Calculated properties

[r2SCAN+rVV10] Sn4GeSe5 in I4: upper bound on the polar well depth = 7.0 meV/atom, excess energy of the non-polar reference phase over the polar crystal = 7.0 meV/atom